When rhombohedral NaYIn2Br6 (No. 146) is calculated with r2SCAN, the unit-cell volume (hexagonal axes) is 1038 Å³, the number of formula units Z is 3 and the volume per atom is 34.60 Å³.
When orthorhombic HfCl3Br (No. 31) is calculated with MACE-MPA-0+D3(BJ) (machine-learned potential), the cell volume is 346.1 Å³, the number of formula units Z is 2 and the volume per atom is 34.61 Å³.
We ran r2SCAN on Sr5Nb3O13 (P63/m) and found that its unit cell volume (42 atoms) is 711.9 Å³ and its volume per atom is 16.95 Å³.
When Sc6ZrAl (Cmmm) is calculated with r2SCAN, the unit cell volume (16 atoms) is 372.6 Å³ and the volume per atom is 23.29 Å³.
We ran r2SCAN on orthorhombic Ca2Ru2Rh3B4 (No. 69) and found that its volume of the unit cell is 604.1 Å³, its number of formula units Z is 4 and its volume per atom is 13.73 Å³.
When rhombohedral SrTiO3 (No. 160) is calculated with SevenNet-l3i5 (machine-learned potential), the unit cell volume (hexagonal axes) is 185.5 Å³ and the number of atoms in the cell is 15.
When tetragonal CuAlTe2 (No. 122) is calculated with LDA, the unit cell volume is 417.4 Å³ and the number of atoms in the cell is 16.
When rhombohedral Ca3Ni7Sn2 (No. 166) is calculated with r2SCAN, the unit cell volume (hexagonal axes) is 594.0 Å³ and the number of formula units Z is 3.
When trigonal CsHgInBr6 (No. 149) is calculated with r2SCAN+D3(BJ)-ATM, the volume of the unit cell is 353.5 Å³ and the number of atoms in the cell is 9.
We ran HSEsol on CrVO4-type InPO4 and found that its volume of the unit cell (24 atoms) is 286.3 Å³ and its volume per atom is 11.93 Å³.
We ran PET-OMat-S (machine-learned potential) on InScCu2 (Immm) and found that its conventional cell volume is 131.6 Å³ and its number of formula units Z is 2.
When tetragonal FePt12Zn3 (No. 123) is calculated with r2SCAN, the unit-cell volume is 235.8 Å³, the number of atoms in the cell is 16 and the volume per atom is 14.74 Å³.